{"formula": "IrRhMg6", "sg": "Pmm2, #25", "xc": "r2SCAN meta-GGA", "elastic tensor component C11 [GPa]": 171, "elastic tensor component C12 [GPa]": 43.6, "elastic tensor component C13 [GPa]": 54.9, "elastic tensor component C22 [GPa]": 134, "elastic tensor component C23 [GPa]": 66.9, "elastic tensor component C33 [GPa]": 110}
{"formula": "Be22W", "sg": "Fd-3m, #227", "xc": "r2SCAN meta-GGA", "incompressibility [GPa]": 137}
{"formula": "Cr3MgO9", "sg": "Cc, #9", "xc": "r²SCAN+U shifted to the HSE06 gap", "calculated blueshift of the absorption onset from the bandgap [eV]": 0.01, "photon energy hν at the 10 per micron onset of direct absorption [eV]": 2.37, "linear absorption coefficient (direct transitions, 589 nm) [per μm]": 0.00, "limiting efficiency of a 0.5-micrometre-thick solar cell based on the direct absorption spectrum [%]": 16.3}
{"formula": "ZnCdTe2", "sg": "I-42d, #122", "case": "(110) surface, top layer Te, then CdZn, from the bulk band edges", "xc": "HSE06 hybrid DFT", "valence band maximum below the vacuum level [eV]": 5.7}
{"formula": "double perovskite CaBa2TeO6", "xc": "r2SCAN meta-GGA", "phonon cut-off frequency ν_max [cm⁻¹]": 746, "phonon band centre [cm⁻¹]": 310, "Debye temperature from the first moment of the phonon density of states [K]": 596, "max. phononic bandgap width [cm⁻¹]": 129, "zero-point energy [meV per atom]": 57.7, "mass-specific isochoric heat capacity at 298 K [J g⁻¹ K⁻¹]": 0.372}
{"formula": "L12 Ir3Zr", "sg": "Pm-3m, #221", "xc": "r2SCAN meta-GGA", "plasma frequency [eV]": 6.3, "root mean square electron velocity on the Fermi surface [×10⁶ m/s]": 0.64, "logarithmic average phonon frequency ω_log [meV]": 17, "Allen–Dynes root-mean-square phonon frequency ω_2 [meV]": 18, "λ⟨ω²⟩ [meV²]": 99, "phonon energy at 50% of the integrated e-ph coupling strength λ [meV]": 17}
{"formula": "La2OSeF2", "sg": "P6_3/m, #176", "xc": "r2SCAN meta-GGA", "shear modulus of elasticity [GPa]": 41.0, "elastic modulus (E) [GPa]": 105, "Poisson's ratio ν": 0.28, "mass density [g/cc]": 5.97, "hydrostatic bulk modulus [GPa]": 80.1, "A^U": 0.13}
{"formula": "K8P2S", "sg": "Immm, #71", "xc": "r²SCAN+rVV10", "formation energy [eV/atom]": -0.6}
{"formula": "Ga2AuPd8", "sg": "C2/m, #12", "xc": "r2SCAN meta-GGA", "principal component of the electric field gradient at the gallium site [×10²¹ V/m²]": 3.46, "Ga quadrupolar asymmetry parameter η_Q": 0.79, "magnitude of the Ga quadrupole coupling constant [MHz]": 14.3, "max. NQR freq. (Ga) [MHz]": 7.86}
{"formula": "InZn3Au4Ca2", "sg": "P-4m2, #115", "xc": "r2SCAN meta-GGA", "atomic volume [Å3/atom]": 21}
{"formula": "MoWS4", "sg": "P-6m2, #187", "xc": "r²SCAN+rVV10", "rms vibrational amplitude of tungsten along a single axis at T = 0 K [Å]": 0.027, "rms vibrational amplitude of molybdenum along a single axis at T = 0 K [Å]": 0.031, "rms vibrational amplitude of sulfur along a single axis at T = 0 K [Å]": 0.044}
{"formula": "hexagonal Laves phase Cr2Ta", "xc": "r2SCAN meta-GGA", "σ_abs/V for a small spherical nanoparticle in water at λ = 400–700 nm [μm²/μm³]": 7.5, "σ_abs/V for a small spherical nanoparticle in water at λ = 700–1350 nm [μm²/μm³]": 3.1}
{"formula": "Ca5Sr3", "sg": "R-3m, #166", "xc": "r2SCAN meta-GGA", "ħω_p [eV]": 2.16, "v_F,rms [×10⁵ m/s]": 3.56, "ρ_0 × λ [×10⁻¹⁶ Ω m²]": 41.9, "ħω_p,min [eV]": 2.01, "maximum plasma frequency [eV]": 2.23, "product of bulk resistivity and mean free path (ρ_0λ) along the optimal axis [×10⁻¹⁶ Ω m²]": 38.8}
{"formula": "Ga2O5P", "sg": "P-1, #2", "xc": "r2SCAN meta-GGA", "principal component of the electric field gradient at the phosphorus site [×10²¹ V/m²]": 1.85, "P quadrupolar asymmetry parameter η_Q": 0.90}
{"formula": "La2WO6", "sg": "Pmn21", "case": "W on La's site, site 4b at 0.16 0.01 0.51", "xc": "r²SCAN with HSE06 band edges", "remark": "further charges may be stable", "zero-phonon line (ZPL) for hole capture at q = +2 [eV]": 3.16, "relaxation energy for hole capture in charge state +2 [eV]": 1.13, "⟨ħω⟩ (h⁺ capture, initial q = +2) [meV]": 60, "emission peak energy for radiative hole capture in charge state +2 [eV]": 2.03, "300 K emission peak width (FWHM) for capture of a VBM hole by the +2 charge state [eV]": 0.68}
{"formula": "CoMoEuP2", "sg": "I-4m2, #119", "case": "same cell size and shape as EuFeCoP2", "xc": "MACE-MPA-0 (machine-learned potential)", "lowest optical phonon frequency at Γ (imaginary shown as negative) [cm⁻¹]": 123.9}
{"formula": "BaAg2SnSe2S2", "sg": "C2", "xc": "r²SCAN+rVV10", "calculated minimum vertical band gap in the presence of SOC [eV]": 0.94}
{"formula": "YOF", "sg": "P2_1/c, #14", "case": "oxygen-on-fluorine antisite defect", "xc": "r²SCAN with HSE06 band edges", "unpaired electron count at charge 0": 1, "unpaired electron count at charge -1": 0.00}
{"formula": "MnGe4S5", "sg": "I4, #79", "case": "nonmagnetic calculation", "xc": "r2SCAN meta-GGA", "remark": "doubtful: it includes the strain energy of another functional's geometry", "total energy relative to the ferromagnetically initialized calculation [meV per Mn atom]": 2747}
{"formula": "Mg2CrWO6", "sg": "P1", "xc": "HSE06 hybrid DFT", "maximum absolute local magnetic moment on Cr (atomic-sphere integration) [Bohr magnetons]": 2.48, "maximum absolute local magnetic moment on W (atomic-sphere integration) [Bohr magnetons]": 0.39}
{"formula": "Cd2HgMgSe4", "sg": "I-42m, #121", "case": "lithium substituting for mercury, at the allowed chemical potentials that minimize its formation energy", "xc": "r²SCAN+rVV10 with HSE06 band edges", "E_form at the VBM (q = +1) [eV]": 1.07, "E_form at the VBM (q = 0) [eV]": 1.09, "E_form at the VBM (q = -1) [eV]": 1.20}
{"formula": "AlGaInAs3", "sg": "P3m1, #156", "case": "+3% [0001] uniaxial strain, lateral dimensions fixed", "xc": "PET-MAD-S 1.6+D3(BJ) (machine-learned potential)", "energy relative to the unstrained structure [meV per atom]": 8.522, "σ_uniaxial (tensile > 0) [GPa]": 3.708}
{"formula": "a-Ag5Sb45Se50", "xc": "r²SCAN with HSE06's shift", "remark": "a learned potential made the glass; this method failed a lab check: Tauc gap, between like materials", "calculated Tauc gap [eV]": 0.969}
{"formula": "FeCo5Zn2B2", "sg": "P4/mbm", "case": "57Fe Mössbauer spectrum", "xc": "r2SCAN meta-GGA", "δ(Fe) relative to α-Fe [mm/s]": -0.22, "iron quadrupole splitting Δ [mm/s]": -0.48, "principal component of the electric field gradient at the iron site [×10²¹ V/m²]": -2.52, "Fe quadrupolar asymmetry parameter η_Q": 0.92, "sphere-integrated spin moment of Fe [Bohr magnetons]": 3.02}
{"formula": "CrO5As", "sg": "P2_1/c, #14", "xc": "r²SCAN+U+rVV10", "magnitude of the As quadrupole coupling constant [MHz]": 31.5, "max. NQR freq. (As) [MHz]": 16.5}
{"formula": "Sn2FeCaO6", "sg": "P4_2/nmc, #137", "xc": "r²SCAN+U", "dE_g/dP [meV/GPa]": 32.3, "calculated slope of E_g versus the natural logarithm of volume [eV]": -5.96, "calculated direct-gap volume deformation potential a_V [eV]": -5.97, "d ln μ/d ln V of the magnetic moment μ": 0.00, "hydrostatic bulk modulus [GPa]": 184}
{"formula": "Zn2Ag5Mg5", "sg": "R-3m, #166", "xc": "r2SCAN meta-GGA", "σ_abs/V for a small spherical nanoparticle in water at λ = 400–700 nm [μm²/μm³]": 15, "σ_abs/V for a small spherical nanoparticle in water at λ = 700–1350 nm [μm²/μm³]": 2.0}
{"formula": "AlZn2Pt3", "sg": "P-3m1, #164", "xc": "r2SCAN meta-GGA", "resistivity × MFP, worst axis [×10⁻¹⁶ Ω m²]": 8.67}
{"formula": "WSrBa2O6", "sg": "C2/m, #12", "xc": "HSE06 hybrid DFT", "electronic contribution to the dielectric constant": 3.90, "n": 1.98, "linear birefringence": 0.009, "reflectance R (hν < E_g)": 0.108, "electronic dipole polarizability [Å³ per formula unit]": 18.6}
{"formula": "Al3TaTiHf2", "sg": "P6mm, #183", "xc": "a learned potential, at 300 K with vibrations, on a structure that the potential relaxed and DFT didn't", "vibrationally corrected equilibrium volume at room temperature (machine learning interatomic potential) [Å3/atom]": 17.77}
{"formula": "MnFr2Cl6", "sg": "Fm-3m, #225", "xc": "HSE06 hybrid DFT", "calculated energy gap [eV]": 2.2}
{"formula": "Al2Ni2Si", "sg": "Pmmn, #59", "xc": "r2SCAN meta-GGA", "ε_1 at 633 nm": 1.1, "imaginary part of the dielectric function at 633 nm": 7.0}